## Na4HI3 in Pm-3m
PET-OMAD-S (machine-learned potential) results
unit cell volume: 242.1 Å³
number of atoms in the cell: 8

## ordered GaTe0.25Se0.25S0.5 in P3m1
PET-OMAD-S+D3(BJ) (machine-learned potential) results
unit cell volume (8 atoms): 180.6 Å³
volume per atom: 22.58 Å³

## CsTlGeCl5Br in Imm2
DFT-r2SCAN results
unit cell volume: 528.0 Å³
number of atoms in the cell: 18
volume per atom: 29.33 Å³

## TeAsCl in P6_3mc
rVV10 results
unit cell volume: 165.8 Å³
number of formula units Z: 2
volume per atom: 27.63 Å³

## In3AsS2 in Pmma
DFT-r2SCAN results
unit cell volume (Z = 2): 348.5 Å³

## C12H10Cl2ZnN2O4 in P-1
rVV10 results
unit cell volume: 322.8 Å³
number of atoms in the cell: 31

## RbPuTiBr6 in C2/c
r²SCAN+U results
unit cell volume: 1385 Å³
number of atoms in the cell: 36
volume per atom: 38.46 Å³

## C21H17N in P-1
r²SCAN+rVV10 results
unit cell volume (Z = 2): 724.6 Å³
volume per atom: 9.290 Å³

## CuMg in Pm-3m
DFT-PBEsol results
unit cell volume: 30.13 Å³
number of atoms in the cell: 2
volume per atom: 15.07 Å³

## Nb3Mo3C4 in P4mm
DFT-r2SCAN results
unit cell volume (Z = 1): 123.0 Å³

## SrH4O2Cl2 in C2/m
DFT-PBEsol results
remark: doubtful
unit cell volume (18 atoms): 308.4 Å³

## SrMg3Ga2 in Immm
DFT-r2SCAN results
unit cell volume: 578.2 Å³
number of atoms in the cell: 24
volume per atom: 24.09 Å³

## Sr2CoN2 in I4/mmm
r²SCAN+rVV10 results
unit cell volume (10 atoms): 183.4 Å³

## RaHfN2 in P4/nmm
r²SCAN+rVV10 results
unit cell volume (Z = 2): 148.2 Å³

## SnSi3C2Ge2 in Pmm2
MACE-MPA-0 (machine-learned potential) results
remark: doubtful: it relaxed to a cell whose proportions differ from the given one's by over 8%
unit cell volume: 133.3 Å³
number of formula units Z: 1
volume per atom: 16.66 Å³

## Th3Sb3As in R3c
r²SCAN+rVV10 results
unit cell volume (hexagonal axes, 42 atoms): 1205 Å³

## Ti2ZnN MAX phase
DFT-PBEsol results
unit cell volume (Z = 2): 102.0 Å³

## SnGe4 in R3m
DFT (LDA) results
unit cell volume (hexagonal axes): 720.7 Å³
number of formula units Z: 6

## V3MoO8 in Immm
DFT-PBEsol results
unit cell volume (24 atoms): 240.0 Å³

## Ti3Zn2Ga in P4/mmm
SOGGA results
unit cell volume (6 atoms): 88.94 Å³

## In3P2As in P3m1
DFT-r2SCAN results
unit cell volume: 159.9 Å³
number of formula units Z: 1
volume per atom: 26.64 Å³

## VMoSi4 in Cmmm
DFT-PBEsol results
unit cell volume: 155.1 Å³
number of atoms in the cell: 12
volume per atom: 12.93 Å³

## VCo4Ga3 in P4/mmm
SOGGA11 results
unit cell volume: 100.9 Å³
number of atoms in the cell: 8

## MoAs in I4_1md
MACE-MPA-0 (machine-learned potential) results
unit cell volume: 127.2 Å³
number of formula units Z: 4

## ordered MgGe0.5Si0.5N2 in P2_1
DFT-r2SCAN results
unit cell volume: 178.2 Å³
number of atoms in the cell: 16

## SrRu2P2 in Fmmm
DFT-HSE06 results
unit cell volume: 362.1 Å³
number of formula units Z: 4

## Au3AgSn3 in Cm
DFT-PBEsol results
unit cell volume: 301.3 Å³
number of atoms in the cell: 14

## LaRh4In4 in I4/mmm
DFT-r2SCAN results
unit cell volume (18 atoms): 351.0 Å³
volume per atom: 19.50 Å³

## SbCrO3 in R32
DFT-PBE results
unit cell volume (hexagonal axes): 376.7 Å³
number of atoms in the cell: 30

## KLaO2 in R-3m
r²SCAN+rVV10 results
unit cell volume (hexagonal axes): 219.8 Å³
number of formula units Z: 3

## Ba2Mg2P2O in I4/mmm
DFT-PBEsol results
unit cell volume (14 atoms): 306.7 Å³
volume per atom: 21.91 Å³

## cubic antiperovskite Mg3NAs
DFT-PBEsol results
unit cell volume: 74.40 Å³
number of atoms in the cell: 5